Calculated properties

According to r²SCAN+rVV10, gallium dissolved at low concentration in β-MoTe$_{2}$ (remark: it replaces Te; with a chemical potential of -0.29 eV for the replaced atom) has a solution enthalpy referenced to the pure solute element of 0.61 eV.

According to r2SCAN, iridium dissolved at low concentration in Ta$_{3}$AlC$_{2}$ MAX phase (remark: it replaces Al; with a chemical potential of -0.37 eV for the replaced atom) has a solution enthalpy referenced to the pure solute element of 0.50 eV.

According to r2SCAN, strontium dissolved at low concentration in WFe$_{2}$P$_{12}$ (#60) (remark: it replaces W; with a chemical potential of -1.56 eV for the replaced atom) has a solution enthalpy referenced to the pure solute element of 2.01 eV.

According to r2SCAN, cobalt dissolved at low concentration in alpha-Ta (remark: it replaces Ta) has a solution enthalpy referenced to the pure solute element of 0.15 eV, a ΔH$_{soln}$ (at solute saturation) of 0.68 eV, a ΔV on adding the solute of -7.3 Å³ per solute atom and a μ$_{solute}$ of 1.4 Bohr magnetons.

According to r²SCAN+rVV10, indium dissolved at low concentration in romarchite (SnO) (remark: it replaces Sn; with a chemical potential of 0.0 eV for the replaced atom) has a solution enthalpy referenced to the pure solute element of 0.07 eV.

According to r2SCAN, arsenic dissolved at low concentration in Ti$_{5}$Si$_{3}$ (#193) (remark: it replaces Si; with a chemical potential of -2.13 eV for the replaced atom) has a solution enthalpy referenced to the pure solute element of -2.73 eV.

According to r2SCAN, a dilute Ru solute in τ-MnAl (P4/mmm) (remark: it replaces Mn; with a chemical potential of -0.49 eV for the replaced atom) has a solution enthalpy referenced to the pure solute element of -1.08 eV.

At the r2SCAN level, molybdenum dissolved at low concentration in PrPdZn (#189) (remark: it replaces Pd; with a chemical potential of -1.32 eV for the replaced atom) shows a solution enthalpy referenced to the pure solute element of 1.35 eV.

According to r2SCAN, phosphorus dissolved at low concentration in AlB2-type YB$_{2}$ (remark: it replaces B; with a chemical potential of -0.94 eV for the replaced atom) has a solution enthalpy referenced to the pure solute element of -2.30 eV.

At the r2SCAN level, cobalt dissolved at low concentration in delta1-MoN (remark: it replaces Mo; with a chemical potential of 0.0 eV for the replaced atom) shows a solution enthalpy referenced to the pure solute element of 0.49 eV.

According to r²SCAN+rVV10, a dilute Sc solute in Sb8Te9 (R-3m) (remark: it replaces Sb; with a chemical potential of -0.02 eV for the replaced atom) has a solution enthalpy referenced to the pure solute element of -3.17 eV.

According to r²SCAN+rVV10, dilute substitutional oxygen ($\mathrm{O_{C}}$) in rhombohedral graphite (C) (#166) has a solution enthalpy referenced to the pure solute element of 2.98 eV, a ΔH$_{soln}$ (at solute saturation) of 5.05 eV, a ΔV on adding the solute of -0.3 Å³ per solute atom and a maximum binding energy between the solute and a neighbouring vacancy of 7.08 eV.

At the r2SCAN level, platinum dissolved at low concentration in cubic TaC (remark: it replaces C; with a chemical potential of -0.36 eV for the replaced atom) shows a solution enthalpy referenced to the pure solute element of 3.53 eV.